Computed values

compound	symmetry	method	computed E_g^QP (G₀W₀) [eV]
Pt2S3Tl	P-3m1	G0W0 from r2SCAN	1.33
CaLi2O2	P-3m1	G0W0 from r2SCAN	7.71